{"compound": "AlCo2Ga", "space_group": "Fm-3m", "method": "r²SCAN", "density of states within about 0.2 eV of the Fermi energy [states/eV per atom]": 0.489, "⟨vF⟩ [10⁵ m/s]": 2.856}
{"compound": "AlPtLa", "space_group": "Pnma", "method": "r²SCAN", "width of the hyperbolic frequency range [eV]": 0.00, "average interband ε₂ between 800 and 2500 nm": 45}
{"compound": "Au4Sb2Te3", "space_group": "C2/m", "method": "r2SCAN+rVV10", "reflectivity at 450 nm [%]": 77, "reflectivity at 550 nm [%]": 79, "reflectivity at 633 nm [%]": 80, "reflectivity at 650 nm [%]": 80}
{"compound": "Ag3SF", "space_group": "R3", "method": "SevenNet-0 (machine-learned potential)", "lowest zone-center optical phonon frequency (negative if imaginary) [cm-1]": 45.65}
{"compound": "SnAg5Ba6", "space_group": "Immm", "method": "r²SCAN", "5p-projected electron count per Sn site in the occupied bands": 4.1, "occupied Sn 5p band center relative to the Fermi level [eV]": -1.13}
{"compound": "GeSb2Br2", "space_group": "P-3m1", "system": "(0001) surface", "method": "r2SCAN+rVV10", "surface energy [J/m^2]": 0.1}
{"compound": "Pd8NbTi", "space_group": "P4/m", "system": "pressure: 4 GPa", "method": "optPBE-vdW", "calculated electronic band gap [eV]": 0.0}
{"compound": "cadmium aluminum oxide", "space_group": "R3m", "method": "WC", "remark": "doubtful: it includes the strain energy of another functional's geometry", "heat of formation [eV per atom]": -2.5, "experiment": "CdAl2O4 (cubic): formation enthalpy = -1916.9 kJ/mol (298 K)"}
{"compound": "Co3OF5", "space_group": "Cm", "method": "r2SCAN+U", "average Bader volume of Co [Å³]": 8.8, "average Bader volume of O [Å³]": 13.0, "average Bader volume of F [Å³]": 12.4}
{"compound": "Pt3Sc2Si2", "space_group": "Pbam", "method": "r²SCAN", "unscreened Drude plasma energy [eV]": 1.92, "minimum Drude plasma frequency over polarization directions [eV]": 1.23, "lowest bulk plasmon energy [eV]": 19.29, "interband absorption onset energy [eV]": 0.71, "solar absorptance of an opaque sample [%]": 51, "fraction of daylight transmitted by a 10-nm-thick film [%]": 19}
{"compound": "Y2O3(110) [Ia-3] with a SrTiO3(110) [Pm-3m] overlayer", "method": "r2SCAN+rVV10", "interface separation energy [J/m^2]": 1.32, "shortest interfacial contact distance [angstrom]": 2.18, "potential step due to the interface dipole [eV]": 1.88}
{"compound": "SbB3O6", "space_group": "C2", "method": "r2SCANh", "calculated electronic band gap [eV]": 5.3}
{"compound": "GeSiCSn", "space_group": "P3m1", "system": "at 5 GPa", "method": "PBEsol+SOC", "density of states within about 0.2 eV of the Fermi energy [states/eV per atom]": 0.062}
{"compound": "Y2K3SbTe6", "space_group": "C2/m", "method": "r2SCAN+rVV10", "shortest Sb–Te distance [angstrom]": 3.08, "shortest Y–Te distance [angstrom]": 3.10, "shortest K–Te distance [angstrom]": 3.48}
{"compound": "Rb2LuScS4", "space_group": "P-3m1", "method": "r2SCAN+rVV10", "3p-projected electron count per S site in the occupied bands": 5.0, "VBM-referenced center of mass of the occupied S 3p partial DOS [eV]": -1.74}
{"compound": "PdHf3", "space_group": "P4/mmm", "method": "r²SCAN", "remark": "metallic, and in good metals electrons carry most of the heat", "electronic thermal conductivity LσT at 300 K (Wiedemann–Franz) [W/m-K]": 16, "Pugh's ductility index (B/G)": 2.52, "longitudinal elastic wave velocity (vl) [km s⁻¹]": 3.84, "speed of sound (transverse waves) [km s⁻¹]": 1.95, "mean sound velocity vm [km s⁻¹]": 2.19, "Debye temperature [K]": 240, "minimum lattice thermal conductivity [W/m-K]": 0.59}
{"compound": "Co3La2Si", "space_group": "R-3m", "method": "r²SCAN", "small-sphere absorption in water over the 400–700 nm range [μm²/μm³]": 12, "small-sphere absorption in water over the 700–1350 nm range [μm²/μm³]": 4.3}
{"compound": "Ga4IrRhSr2", "space_group": "Amm2", "method": "r²SCAN", "L*": 80, "CIELAB a*": 1, "b*": 17, "CIELAB chroma": 17}
{"compound": "MnSrF4", "space_group": "Cmcm", "method": "r2SCAN+U", "total magnetic moment per atom [μ_B/atom]": 0.0}
{"compound": "AlZnAuTi", "space_group": "F-43m", "method": "HSE06", "remark": "without LO-TO splitting", "maximum zone-center phonon frequency (no LO-TO splitting) [cm-1]": 231}
{"compound": "Zr2ON2", "space_group": "P1", "system": "nitrogen self-interstitial (N_{i})", "method": "r2SCAN with HSE06 band edges", "remark": "further charges may be stable", "number of unpaired spins in charge state +3": 0.00, "number of unpaired spins in charge state +2": 1, "number of unpaired spins in charge state +1": 0.00, "number of unpaired spins in charge state 0": 1, "number of unpaired spins in charge state -1": 0.00, "number of unpaired spins in charge state -3": 0.00}
{"compound": "ZrRuGa", "space_group": "P-62m", "method": "r²SCAN", "reflectivity at 450 nm [%]": 50, "reflectivity at 550 nm [%]": 52, "reflectivity at 633 nm [%]": 54, "reflectivity at 650 nm [%]": 55}
{"compound": "CoF2", "space_group": "Pnma", "method": "r2SCAN+U", "shear elastic modulus [GPa]": 24.4, "Young's modulus [GPa]": 59.1, "Poisson ratio": 0.21, "mass density [g cm⁻³]": 4.46, "modulus of hydrostatic compression [GPa]": 25.7, "A^U": 2.5, "experiment": "CoF2 (P42/mnm): density = 4.46 g/cm³ (298 K), bulk modulus = 102 GPa; CoF2 (rutile, P42/mnm): shear modulus = 39.22 GPa (298 K, Hill average from single-crystal elastic constants, resonance), Poisson's ratio = 0.347 (298 K, Hill average from single-crystal elastic constants, ultrasonic pulse)"}
{"compound": "Ga3NiCa", "space_group": "Cmcm", "method": "r²SCAN", "heat of formation [eV per atom]": -0.5}